We ran AMSET without the carriers' screening of phonons (r²SCAN's bands fitted to HSE06's, with spin-orbit coupling) on niningerite (magnesium sulfide) and found that its mobility of electrons at 600 K by AMSET is 23 cm²/(V s), its peak power factor with electrons at 600 K by AMSET is 6.8 μW/(cm K²), its Seebeck coefficient with 10¹⁹ electrons per cm³ at 600 K by AMSET is -319 μV/K, its peak figure of merit with electrons at 600 K for an assumed lattice is 0.30, its mobility of electrons at 600 K by AMSET along the second-best axis is 23 cm²/(V s) and its rate at which polar phonons scatter electrons in the pure crystal at 600 K is 209.6 per ps. When Sc4C3 in I-43d is calculated with AMSET without the carriers' screening of phonons (r²SCAN's bands fitted to HSE06's, with spin-orbit coupling), the mobility of electrons at 600 K by AMSET is 34 cm²/(V s), the peak power factor with electrons at 600 K by AMSET is 17.4 μW/(cm K²), the Seebeck coefficient with 10¹⁹ electrons per cm³ at 600 K by AMSET is -381 μV/K, the peak figure of merit with electrons at 600 K for an assumed lattice is 0.70, the mobility of electrons at 600 K by AMSET along the second-best axis is 34 cm²/(V s) and the rate at which polar phonons scatter electrons in the pure crystal at 600 K is 74.8 per ps. We ran AMSET, without screening, in r²SCAN with spin-orbit coupling on BiIrS in P213 (temperature: 600, carriers: electrons, doping: 19) and found that its mobility of electrons at 600 K by AMSET is 45 cm²/(V s), its Seebeck coefficient with 10¹⁹ electrons per cm³ at 600 K by AMSET is -475 μV/K and its peak power factor with electrons at 600 K by AMSET is 75.6 μW/(cm K²). When PtSr<sub>3</sub>As<sub>2</sub> in #167 (temperature: 600, bands: hse06, carriers: electrons, doping: 19) is calculated with AMSET without the carriers' screening of phonons (r²SCAN's bands fitted to HSE06's, with spin-orbit coupling), the mobility of electrons at 600 K by AMSET is 3 cm²/(V s), the mobility of electrons at 600 K by AMSET along the second-best axis is 3 cm²/(V s), the share of polar phonons in the pure crystal's scattering of electrons at 600 K is 96 %, the rate at which polar phonons scatter electrons in the pure crystal at 600 K is 337.4 per ps, the mobility with 10¹⁹ electrons per cm³ at 600 K by AMSET is 3 cm²/(V s) and the conductivity with 10¹⁹ electrons per cm³ at 600 K by AMSET is 5 S/cm.